First-principles data

C₆H₅Cl₂N in P2₁/c, No. 14 by r²SCAN+rVV10 shifted to the HSE06 gap => refractive index in the long-wavelength limit 1.83, ε∞ 3.36, index of refraction n for 589 nm light 1.89, long-wavelength birefringence 0.386, double refraction for 589 nm light 0.433, Abbe no. 22
Ga₃Pt₃Y in R3̄, No. 148 by r2SCAN => formation energy -0.87 eV/atom